Computed values

LDA gives awaruite (FeNi3) a magnetic moment of 4.69 μB/formula unit.
HSE06 predicts that Sr2NaIO6 (space group P21/c) has a net moment m per formula unit of 0.00 μB.
r2SCAN+rVV10 gives Sr2Hf7O16 (space group R-3) a magnetic moment of 0.00 μB per formula unit.
HSE06 predicts that K3CoFe3O8 (space group P1) has a net moment m per formula unit of 0.00 μB.
r2SCAN predicts that LiEuTeF (space group P4/nmm) (remark: another spin order may be lower) has a magnetic moment of 7.0 μB/formula unit.
r2SCAN predicts that niobium nitride (space group P-62m) has a total spin moment per formula unit of 0.00 μB.
r2SCAN+U predicts that Ti2YO5 (space group Pmn21) has a net moment m per formula unit of 0.00 μB.
r2SCAN gives cubic SRO (space group Pm-3m) (remark: doubtful) a magnetic moment per formula unit of 2.23 μB.
r2SCAN predicts that AlPtIrLi (space group F-43m) has a total magnetization of 0.00 μB per formula unit.
r2SCAN predicts that InDy2Si2 (space group Pbam) (remark: 4f moments left out) has a magnetic moment of 0.00 μB per formula unit.
WC predicts that Rh2MnY (space group P4/mmm) (remark: another spin order may be lower) has a net moment of 4.54 μB/formula unit.
r2SCAN predicts that Al2Rh13 (space group P-1) has a total magnetic moment of 0.00 μB/formula unit.
r2SCAN gives Ga2ZrSi (space group I4/mmm) a total spin moment of 0.00 μB/formula unit.
r2SCAN predicts that CdIr5NiMgB2 (space group P2/m) (remark: the magnetic order is undecided) has a total magnetic moment of 0.98 μB per formula unit.
r2SCAN gives AlFeCe3S7 (space group P63) a magnetic moment of 0.00 μB/formula unit.
r2SCAN+rVV10 gives TaSeS (space group C2) a total spin moment per formula unit of 0.00 μB.
HSE06 gives Cr2CN (space group P4/mmm) a net moment m per formula unit of 0.00 μB.
r2SCAN+rVV10 gives In2CuAsTe2 (space group I-4m2) a net moment of 0.00 μB/formula unit.
r2SCAN predicts that Ca4GeN4 (space group P21/c) has a magnetic moment per formula unit of 0.00 μB.
r2SCAN gives SmSc2O4Cl (space group P4/mmm) (remark: another spin order may be lower) a net magnetic moment of 5.00 μB per formula unit.
r2SCAN predicts that Mg2TeO5 (space group C2/c) has a total magnetic moment of 0.00 μB/formula unit.
LDA gives Sn2VS6 (space group P-3m1) (remark: another spin order may be lower) a magnetic moment of 1.01 μB/formula unit.
r2SCAN+D4 gives As8O13 (space group R3m) a total magnetic moment of 0.00 μB/formula unit.
r2SCAN+U+rVV10 predicts that cesium tetrachloroferrate(III) (space group Pnma) has a total magnetization of 0.00 μB per formula unit.